First-principles data

rhombohedral intermetallic Fe2Co2Al in R-3m, rhombohedral, j: 0.4, double counting: fixed, bands: pbesol, kelvin: 600 | PBEsol+DMFT at 600 K with J = 0.4 eV and a fixed double counting | spectral weight on magnetic ions normalised to the total at the poorer edge of the DMFT energy gap, assigned 0 if there is no gap or a broad band sets it 0.00 %
K3Na2Sr3Nb4Mo4O24 in P4/mmm | PBEsol+DMFT at 600 K | spectral weight on magnetic ions normalised to the total at the poorer edge of the DMFT energy gap, assigned 0 if there is no gap or a broad band sets it 0.00 %
cubic Pd3S4 (palladium sulfide) in Fd-3m, cubic | PBEsol+DMFT at 600 K with a fixed double counting | spectral weight on magnetic ions normalised to the total at the poorer edge of the DMFT energy gap, assigned 0 if there is no gap or a broad band sets it 0.00 %
CsCl-type FeRh | r2SCAN+DMFT at 600 K with a fixed double counting | spectral weight on magnetic ions normalised to the total at the poorer edge of the DMFT energy gap, assigned 0 if there is no gap or a broad band sets it 0.00 % | DMFT average long-lived local moment per Fe atom 2.79 μ_B
Ti17CrO3 in R3m, double counting: fixed, bands: r2scan, kelvin: 600 | r2SCAN+DMFT at 600 K with a fixed double counting | spectral weight on magnetic ions normalised to the total at the poorer edge of the DMFT energy gap, assigned 0 if there is no gap or a broad band sets it 0.00 %
MnRhBi3 in Cmmm, double counting: fixed, kelvin: 600 | PBEsol+DMFT at 600 K with a fixed double counting | spectral weight on magnetic ions normalised to the total at the poorer edge of the DMFT energy gap, assigned 0 if there is no gap or a broad band sets it 0.00 %
Li8Sr4Fe4Al4As11P in Cmm2, double counting: fixed, bands: r2scan, kelvin: 600 | r2SCAN+DMFT at 600 K with a fixed double counting | spectral weight on magnetic ions normalised to the total at the poorer edge of the DMFT energy gap, assigned 0 if there is no gap or a broad band sets it 0.00 %
AlB2-type CrB2, double counting: fixed, bands: r2scan, kelvin: 600 | r2SCAN+DMFT at 600 K with a fixed double counting | spectral weight on magnetic ions normalised to the total at the poorer edge of the DMFT energy gap, assigned 0 if there is no gap or a broad band sets it 0.00 %
LiFe4N4 in I4/m, double counting: fixed, bands: r2scan, kelvin: 600 | r2SCAN+DMFT at 600 K with a fixed double counting | spectral weight on magnetic ions normalised to the total at the poorer edge of the DMFT energy gap, assigned 0 if there is no gap or a broad band sets it 0.00 %
hexagonal intermetallic ZrNbGa in P63/mmc, hexagonal, double counting: fixed, bands: pbesol, kelvin: 600 | PBEsol+DMFT at 600 K with a fixed double counting | spectral weight on magnetic ions normalised to the total at the poorer edge of the DMFT energy gap, assigned 0 if there is no gap or a broad band sets it 0.00 %
monoclinic Mn5C2 (manganese carbide) in C2/c, monoclinic | r2SCAN+DMFT at 600 K with a fixed double counting | spectral weight on magnetic ions normalised to the total at the poorer edge of the DMFT energy gap, assigned 0 if there is no gap or a broad band sets it 0.00 %
rocksalt CoO in Fm-3m, cubic, double counting: following, kelvin: 600 | PBEsol+DMFT at 600 K | spectral weight on magnetic ions normalised to the total at the poorer edge of the DMFT energy gap, assigned 0 if there is no gap or a broad band sets it 0.00 %
tetragonal NbNiC (niobium nickel carbide) in P4/nmm, tetragonal, double counting: fixed, bands: pbesol, kelvin: 600 | PBEsol+DMFT at 600 K with a fixed double counting | spectral weight on magnetic ions normalised to the total at the poorer edge of the DMFT energy gap, assigned 0 if there is no gap or a broad band sets it 0.00 %
trigonal ScTi2N3 (scandium titanium nitride) in P-3m1, trigonal, double counting: following, bands: r2scan, kelvin: 600 | r2SCAN+DMFT at 600 K | spectral weight on magnetic ions normalised to the total at the poorer edge of the DMFT energy gap, assigned 0 if there is no gap or a broad band sets it 0.00 %
hexagonal K2MoCrAs2 (potassium molybdenum chromium arsenide) in P-6, hexagonal, double counting: fixed, bands: r2scan, kelvin: 600 | r2SCAN+DMFT at 600 K with a fixed double counting | spectral weight on magnetic ions normalised to the total at the poorer edge of the DMFT energy gap, assigned 0 if there is no gap or a broad band sets it 0.00 %
triclinic Mn4Ga5Al4Si2 (manganese gallium aluminum silicide) in P-1, triclinic, double counting: fixed, bands: pbesol, kelvin: 600 | PBEsol+DMFT at 600 K with a fixed double counting | spectral weight on magnetic ions normalised to the total at the poorer edge of the DMFT energy gap, assigned 0 if there is no gap or a broad band sets it 0.00 % | DMFT average long-lived local moment per Mn atom 0.91 μ_B
MnAl5 in P-62m | PBEsol+DMFT at 600 K with a fixed double counting | spectral weight on magnetic ions normalised to the total at the poorer edge of the DMFT energy gap, assigned 0 if there is no gap or a broad band sets it 0.00 %
hexagonal intermetallic MgMn2 in P63/mmc, hexagonal, double counting: fixed, bands: pbesol, kelvin: 600 | PBEsol+DMFT at 600 K with a fixed double counting | spectral weight on magnetic ions normalised to the total at the poorer edge of the DMFT energy gap, assigned 0 if there is no gap or a broad band sets it 0.00 % | DMFT average long-lived local moment per Mn atom 3.19 μ_B
Zr4Co4Si7 in I4/mmm | PBEsol+DMFT at 600 K with a fixed double counting | spectral weight on magnetic ions normalised to the total at the poorer edge of the DMFT energy gap, assigned 0 if there is no gap or a broad band sets it 0.00 %
L10 FePt, double counting: fixed, kelvin: 600 | r2SCAN+DMFT at 600 K with a fixed double counting | spectral weight on magnetic ions normalised to the total at the poorer edge of the DMFT energy gap, assigned 0 if there is no gap or a broad band sets it 0.00 %
rhombohedral intermetallic MnCo5Al4 in R-3m, rhombohedral, double counting: fixed, bands: r2scan, kelvin: 600 | r2SCAN+DMFT at 600 K with a fixed double counting | spectral weight on magnetic ions normalised to the total at the poorer edge of the DMFT energy gap, assigned 0 if there is no gap or a broad band sets it 0.00 % | DMFT average long-lived local moment per Mn atom 3.30 μ_B
spinel CoCr2O4, u: 7.8, double counting: following, bands: pbesol, kelvin: 600 | PBEsol+DMFT at 600 K with U = 7.8 eV | spectral weight on magnetic ions normalised to the total at the poorer edge of the DMFT energy gap, assigned 0 if there is no gap or a broad band sets it 83 %
tetragonal TaMoN (tantalum molybdenum nitride) in P4/nmm, tetragonal | PBEsol+DMFT at 600 K | spectral weight on magnetic ions normalised to the total at the poorer edge of the DMFT energy gap, assigned 0 if there is no gap or a broad band sets it 0.00 %
TaNb7Mn16Sn8 in I4mm | r2SCAN+DMFT at 600 K with a fixed double counting | spectral weight on magnetic ions normalised to the total at the poorer edge of the DMFT energy gap, assigned 0 if there is no gap or a broad band sets it 0.00 %
rhombohedral Li6Ni2CuN3 (lithium nickel copper nitride) in R-3, rhombohedral, u: 7.0, double counting: fixed, bands: r2scan, kelvin: 600 | r2SCAN+DMFT at 600 K with U = 7 eV and a fixed double counting | spectral weight on magnetic ions normalised to the total at the poorer edge of the DMFT energy gap, assigned 0 if there is no gap or a broad band sets it 0.00 %
orthorhombic intermetallic Cr2Rh3 in Cmcm, orthorhombic, double counting: fixed, bands: pbesol, kelvin: 600 | PBEsol+DMFT at 600 K with a fixed double counting | spectral weight on magnetic ions normalised to the total at the poorer edge of the DMFT energy gap, assigned 0 if there is no gap or a broad band sets it 0.00 % | DMFT average long-lived local moment per Cr atom 1.18 μ_B
cubic intermetallic HfCoRhSn in F-43m, cubic, double counting: fixed, bands: r2scan, kelvin: 600 | r2SCAN+DMFT at 600 K with a fixed double counting | spectral weight on magnetic ions normalised to the total at the poorer edge of the DMFT energy gap, assigned 0 if there is no gap or a broad band sets it 0.00 %
hexagonal Mn2SbAs in P-6m2, hexagonal, double counting: following, bands: r2scan, kelvin: 600 | r2SCAN+DMFT at 600 K | spectral weight on magnetic ions normalised to the total at the poorer edge of the DMFT energy gap, assigned 0 if there is no gap or a broad band sets it 0.00 %
Nb2Mn3Ga in P63/mmc, double counting: fixed, bands: r2scan, kelvin: 600 | r2SCAN+DMFT at 600 K with a fixed double counting | spectral weight on magnetic ions normalised to the total at the poorer edge of the DMFT energy gap, assigned 0 if there is no gap or a broad band sets it 0.00 %
monoclinic MnV11N6H2 in Cm, monoclinic, j: 0.73, double counting: following, bands: r2scan, kelvin: 600 | r2SCAN+DMFT at 600 K with J = 0.73 eV | spectral weight on magnetic ions normalised to the total at the poorer edge of the DMFT energy gap, assigned 0 if there is no gap or a broad band sets it 0.00 %
LiVCoGe in F-43m, j: 0.3, double counting: fixed, bands: pbesol, kelvin: 600 | PBEsol+DMFT at 600 K with J = 0.3 eV and a fixed double counting | spectral weight on magnetic ions normalised to the total at the poorer edge of the DMFT energy gap, assigned 0 if there is no gap or a broad band sets it 0.00 %
orthorhombic intermetallic Fe2CoSn in Cmcm, orthorhombic, double counting: fixed, bands: pbesol, kelvin: 600 | PBEsol+DMFT at 600 K with a fixed double counting | spectral weight on magnetic ions normalised to the total at the poorer edge of the DMFT energy gap, assigned 0 if there is no gap or a broad band sets it 0.00 % | DMFT average long-lived local moment per Fe atom 2.07 μ_B